DFT results

- InGaTeO6 (P321): r2SCAN volume 11.3 Å³/atom